First-principles data

CuNbO3F (P-1) was studied in DFT (r2SCAN), where its phonon cut-off frequency ν_max equals 1003 cm⁻¹, its highest zone-centre LO frequency equals 1003 cm⁻¹, its average phonon frequency ⟨ω⟩ equals 353 cm⁻¹, its first-moment Debye temperature equals 677 K, its width of the largest phonon bandgap equals 113 cm⁻¹ and its zero-point energy (ZPE) equals 65.6 meV atom⁻¹.
Within DFT (r2SCAN), Na5Nd4Si4O16F (I-4) is found to have a phonon cut-off frequency ν_max of 1032 cm⁻¹, a highest zone-centre LO frequency of 1031 cm⁻¹, an average phonon frequency ⟨ω⟩ of 376 cm⁻¹, a first-moment Debye temperature of 721 K, a width of the largest phonon bandgap of 274 cm⁻¹ and a zero-point energy (ZPE) of 69.9 meV atom⁻¹.
Rb2Cu(H2P2O7)2·2H2O (P-1, no. 2) was studied in DFT (r2SCAN), where its phonon cut-off frequency ν_max equals 3624 cm⁻¹, its highest zone-centre LO frequency equals 3624 cm⁻¹, its average phonon frequency ⟨ω⟩ equals 763 cm⁻¹, its first-moment Debye temperature equals 1464 K, its width of the largest phonon bandgap equals 865 cm⁻¹ and its zero-point energy (ZPE) equals 141.9 meV atom⁻¹.
Within DFT (r2SCAN), orthorhombic strontium monouranate is found to have a phonon cut-off frequency ν_max of 836 cm⁻¹, a highest zone-centre LO frequency of 836 cm⁻¹, an average phonon frequency ⟨ω⟩ of 293 cm⁻¹, a first-moment Debye temperature of 562 K, a width of the largest phonon bandgap of 70 cm⁻¹ and a zero-point energy (ZPE) of 54.4 meV atom⁻¹.
chromium molybdenum selenide (Cr3MoSe8) (Pm, no. 6) was studied in r²SCAN+rVV10 (remark: may be too low, without LO-TO splitting), where its phonon cut-off frequency ν_max equals 349 cm⁻¹.
cobalt aluminum silicide (Co6Al5Si) (Cmmm, no. 65) was studied in DFT (r2SCAN), where its phonon cut-off frequency ν_max equals 437 cm⁻¹, its average phonon frequency ⟨ω⟩ equals 280 cm⁻¹, its first-moment Debye temperature equals 537 K, its width of the largest phonon bandgap equals 0 cm⁻¹, its zero-point energy (ZPE) equals 52.0 meV atom⁻¹ and its gravimetric heat capacity at constant volume (298 K) equals 0.494 J/g·K.
yttrium scandium iridium oxide (YScIrO6) (P-31c, no. 163) was studied in DFT (r2SCAN), where its phonon cut-off frequency ν_max equals 736 cm⁻¹, its average phonon frequency ⟨ω⟩ equals 361 cm⁻¹, its first-moment Debye temperature equals 693 K, its width of the largest phonon bandgap equals 46 cm⁻¹, its zero-point energy (ZPE) equals 67.2 meV atom⁻¹ and its gravimetric heat capacity at constant volume (298 K) equals 0.405 J/g·K.
Within r²SCAN+U, gallium vanadium molybdenum oxide (Ga2VMoO6) (C2/c, no. 15) is found to have a phonon cut-off frequency ν_max of 821 cm⁻¹, a highest zone-centre LO frequency of 811 cm⁻¹, an average phonon frequency ⟨ω⟩ of 382 cm⁻¹, a first-moment Debye temperature of 733 K, a width of the largest phonon bandgap of 25 cm⁻¹ and a zero-point energy (ZPE) of 71.1 meV atom⁻¹.
La2Be2GeO7 (P-421m) was studied in DFT (r2SCAN), where its phonon cut-off frequency ν_max equals 996 cm⁻¹, its highest zone-centre LO frequency equals 992 cm⁻¹, its average phonon frequency ⟨ω⟩ equals 417 cm⁻¹, its first-moment Debye temperature equals 800 K, its width of the largest phonon bandgap equals 62 cm⁻¹ and its zero-point energy (ZPE) equals 77.6 meV atom⁻¹.
Within DFT (r2SCAN), calcium aluminum arsenide (Ca3AlAs3) (Pnma, no. 62) is found to have a phonon cut-off frequency ν_max of 352 cm⁻¹, an average phonon frequency ⟨ω⟩ of 174 cm⁻¹, a first-moment Debye temperature of 333 K, a width of the largest phonon bandgap of 33 cm⁻¹, a zero-point energy (ZPE) of 32.3 meV atom⁻¹ and a gravimetric heat capacity at constant volume (298 K) of 0.439 J/g·K.
BaMnSiSe4 (P21/m) was studied in r²SCAN+rVV10, where its phonon cut-off frequency ν_max equals 476 cm⁻¹, its highest zone-centre LO frequency equals 476 cm⁻¹, its average phonon frequency ⟨ω⟩ equals 157 cm⁻¹, its first-moment Debye temperature equals 301 K, its width of the largest phonon bandgap equals 119 cm⁻¹ and its zero-point energy (ZPE) equals 29.2 meV atom⁻¹.
AsFMgSr (P4/nmm, no. 129) was studied in DFT (r2SCAN), where its phonon cut-off frequency ν_max equals 373 cm⁻¹, its highest zone-centre LO frequency equals 351 cm⁻¹, its average phonon frequency ⟨ω⟩ equals 190 cm⁻¹, its first-moment Debye temperature equals 365 K, its width of the largest phonon bandgap equals 14 cm⁻¹ and its zero-point energy (ZPE) equals 35.4 meV atom⁻¹.